First-principles data

PET-MAD-S 1.6 (machine-learned potential) gives GeSi3 (R3m) a unit-cell volume (hexagonal axes, 12 atoms) of 249.1 Å³.
r2SCAN meta-GGA predicts that GaV₃O₉ (C2/c) has a unit-cell volume (Z = 4) of 779.5 Å³.
DFT (PBEsol) predicts that BaCu (R-3m) has a unit-cell volume (hexagonal axes) of 401.7 Å³ and a number of formula units Z of 6.
r2SCAN+D4 gives Ag₂SiSe₃ (Cmc2₁) a unit-cell volume (24 atoms) of 583.7 Å³ and a volume per atom of 24.32 Å³.
DFT (PBE) predicts that MgPb₂Zn₃S₆ (P4/mmm) has a unit-cell volume (12 atoms) of 261.3 Å³.
PET-MAD (a learned potential that was trained on r2SCAN), at its own relaxed structure and not DFT's predicts that PdGa (P2₁3) has a unit-cell volume (8 atoms) of 117.6 Å³ and a volume per atom of 14.70 Å³.
HSE06 hybrid DFT gives BaPt₄Cd (F4̄3m) a unit-cell volume (Z = 4) of 467.1 Å³.
DFT (PBEsol) predicts that IrCuGaAl (Cmme) has a unit-cell volume of 212.9 Å³ and a number of atoms in the cell of 16.
r2SCAN meta-GGA gives Mn₆FeAlSi₂ (Cmcm) a unit-cell volume of 1036 Å³ and a number of atoms in the cell of 80.
r2SCAN meta-GGA predicts that Sr2Sb2O2S3 (C2/m) has a unit-cell volume of 396.1 Å³, a number of formula units Z of 2 and a volume per atom of 22.01 Å³.
PET-OMat-S (machine-learned potential) predicts that CoCu₂Al (P4mm) has a unit-cell volume of 47.63 Å³, a number of atoms in the cell of 4 and a volume per atom of 11.91 Å³.
PBE+D3(BJ) predicts that BiSbTe₃ (P2₁/m) has a unit-cell volume (Z = 2) of 326.5 Å³ and a volume per atom of 32.65 Å³.
r2SCAN+rVV10 gives ZrOCl2 (P63/mmc) a unit-cell volume of 149.1 Å³, a number of atoms in the cell of 8 and a volume per atom of 18.64 Å³.
DFT (PBEsol) predicts that Pd₈Ag (I4/mmm) has a unit-cell volume of 268.0 Å³ and a number of atoms in the cell of 18.
r2SCAN+rVV10 predicts that LiPdPb4 (I4/mcm) has a unit-cell volume (Z = 4) of 584.2 Å³ and a volume per atom of 24.34 Å³.
PET-OMAD-S+D3(BJ) (machine-learned potential) predicts that Cs2NaInCl6 (Fm-3m) has a unit-cell volume (Z = 4) of 1102 Å³ and a volume per atom of 27.54 Å³.
DFT-LDA predicts that In₄N₂PAs (Pm) has a unit-cell volume of 162.5 Å³ and a number of atoms in the cell of 8.
PET-OMat-S (machine-learned potential) predicts that Sr₂YScNi₄Zn₂ (C222) has a unit-cell volume (Z = 2) of 402.6 Å³ and a volume per atom of 20.13 Å³.
r2SCAN meta-GGA gives W₂CoIn (I4/mmm) a unit-cell volume of 266.6 Å³ and a number of formula units Z of 4.
PET-OMAD-S (machine-learned potential) predicts that In3Ga3Al2P8 (R3m) has a unit-cell volume (hexagonal axes, 48 atoms) of 1062 Å³ and a volume per atom of 22.13 Å³.
HSE06 hybrid DFT gives Zr₃FeRh₂ (P4/mmm) (remark: doubtful) a unit-cell volume (6 atoms) of 105.7 Å³ and a volume per atom of 17.62 Å³.
r2SCAN meta-GGA predicts that HfNi2Zn (Fm-3m) has a unit-cell volume (Z = 4) of 217.0 Å³.
r2SCAN+SOC predicts that ordered Ba₂Sb₀.₅As₀.₅ (P4/mmm) has a unit-cell volume (6 atoms) of 259.9 Å³.
r2SCAN meta-GGA predicts that Hf₄RuRh (P4/mmm) has a unit-cell volume of 110.3 Å³ and a number of formula units Z of 1.
r2SCAN meta-GGA predicts that Sr₄In₂N (Cmmm) has a unit-cell volume (14 atoms) of 420.8 Å³ and a volume per atom of 30.06 Å³.
r2SCAN+rVV10 gives ordered Sc₀.₅Ga₀.₅N (R3̄m) a unit-cell volume (hexagonal axes, 12 atoms) of 124.6 Å³ and a volume per atom of 10.38 Å³.
DFT-LDA predicts that Ge₂Si (Imm2) has a unit-cell volume (12 atoms) of 251.9 Å³ and a volume per atom of 20.99 Å³.
PET-OMat-S+D3(BJ) (machine-learned potential) predicts that LuN (Fm-3m) has a unit-cell volume (Z = 4) of 104.7 Å³.
DFT (PBEsol) predicts that CoNi (P6̄m2) has a unit-cell volume (Z = 1) of 20.72 Å³.
RPBE predicts that LiNiO6Cl (P312) has a unit-cell volume of 94.72 Å³, a number of formula units Z of 1 and a volume per atom of 10.52 Å³.
r2SCAN meta-GGA predicts that IrCuSi₂ (C2/m) has a unit-cell volume (160 atoms) of 2258 Å³.
r2SCAN meta-GGA gives Ba₂MgFeO₆ (Fm3̄m) a unit-cell volume (40 atoms) of 504.4 Å³.